{"compound": "Y3RhO6", "space_group": "R-3", "method": "DFT-r2SCAN", "electrons per atom (filled shells, Y 4d)": 1.2, "band centre from the valence band top (filled shells, Y 4d) [eV]": -3.82, "electrons per atom (filled shells, Rh 4d)": 7.3, "band centre from the valence band top (filled shells, Rh 4d) [eV]": -2.09, "electrons per atom (filled shells, O 2p)": 4.9, "band centre from the valence band top (filled shells, O 2p) [eV]": -3.36}
{"compound": "Fe3Co4Ir", "space_group": "P4/mmm", "method": "DFT-r2SCAN", "electrons per atom (filled shells, Fe 3d)": 6.6, "band centre from the Fermi level (filled shells, Fe 3d) [eV]": -3.45, "electrons per atom (filled shells, Co 3d)": 7.7, "band centre from the Fermi level (filled shells, Co 3d) [eV]": -3.05, "electrons per atom (filled shells, Ir 5d)": 8.1, "band centre from the Fermi level (filled shells, Ir 5d) [eV]": -3.71}
{"compound": "EuNiAs2", "space_group": "Cmcm", "method": "DFT-r2SCAN", "electrons per atom (filled shells, Eu 5d)": 1.8, "electrons per atom (filled shells, Eu 4f)": 6.8, "band centre from the Fermi level (filled shells, Eu 4f) [eV]": -0.47, "electrons per atom (filled shells, Ni 3d)": 8.8, "band centre from the Fermi level (filled shells, Ni 3d) [eV]": -2.26, "electrons per atom (filled shells, As 4s)": 1.6}
{"compound": "La3BeInS7", "space_group": "P6_3", "method": "DFT-r2SCAN", "electrons per atom (filled shells, S 3p)": 4.7, "band centre from the valence band top (filled shells, S 3p) [eV]": -1.83}
{"compound": "Tl2PbNpS4", "space_group": "P2/m", "method": "r2SCAN+rVV10", "electrons per atom (filled shells, Np 6d)": 2.3, "electrons per atom (filled shells, Np 5f)": 3.9, "band centre from the valence band top (filled shells, Np 5f) [eV]": -1.36, "electrons per atom (filled shells, S 3p)": 4.5, "band centre from the valence band top (filled shells, S 3p) [eV]": -2.70}
{"compound": "CsBeUN3", "space_group": "P21/m", "method": "DFT-r2SCAN", "electrons per atom (filled shells, Cs 5p)": 5.9, "band centre from the valence band top (filled shells, Cs 5p) [eV]": -8.47, "electrons per atom (filled shells, U 6d)": 2.0, "band centre from the valence band top (filled shells, U 6d) [eV]": -3.01, "electrons per atom (filled shells, U 5f)": 2.6, "band centre from the valence band top (filled shells, U 5f) [eV]": -1.41}
{"compound": "CaHf(AsO4)2", "space_group": "I-4m2", "method": "DFT-r2SCAN", "electrons per atom (filled shells, Hf 5d)": 1.6, "band centre from the valence band top (filled shells, Hf 5d) [eV]": -3.33, "electrons per atom (filled shells, As 4s)": 0.5, "band centre from the valence band top (filled shells, As 4s) [eV]": -8.12, "electrons per atom (filled shells, As 4p)": 1.2, "band centre from the valence band top (filled shells, As 4p) [eV]": -4.54}
{"compound": "Ti4Fe3Co", "space_group": "Pmmm", "method": "DFT-r2SCAN", "electrons per atom (filled shells, Ti 3d)": 2.9, "band centre from the Fermi level (filled shells, Ti 3d) [eV]": -2.19, "electrons per atom (filled shells, Fe 3d)": 7.0, "band centre from the Fermi level (filled shells, Fe 3d) [eV]": -1.88, "electrons per atom (filled shells, Co 3d)": 7.8, "band centre from the Fermi level (filled shells, Co 3d) [eV]": -2.48}